Simulation summary

compound, symmetry, functional, result
zinc-blende ZnSe, F-43m, PET-MAD-S 1.6+D3(BJ) (machine-learned potential), cell volume 178.8 Å³; number of formula units Z 4
WAlO4, "Cmmm, orthorhombic", PET-MAD-S 1.6 (machine-learned potential), cell volume (Z = 2) 119.1 Å³; volume per atom 9.927 Å³
W5Al2C3, "R-3m, rhombohedral", SevenNet-l3i5 (machine-learned potential), "cell volume (hexagonal axes, Z = 3) 383.1 Å³"
ZrTiSi2, "P21/m, monoclinic", DFT (PBEsol), cell volume 127.8 Å³; number of formula units Z 2; volume per atom 15.98 Å³
Ti2TaRe, Fm-3m, DFT (PBEsol), cell volume (Z = 4) 250.2 Å³
Zr3GeB4, "P-6m2, hexagonal", r2SCAN meta-GGA, cell volume 100.6 Å³; number of formula units Z 1; volume per atom 12.58 Å³
Cu2CdSnTe4, I-42m, HSE06+D3, cell volume (Z = 2) 461.4 Å³
Ni2PtIn3, "Cmmm, orthorhombic", r2SCAN meta-GGA, cell volume 218.8 Å³; number of formula units Z 2; volume per atom 18.23 Å³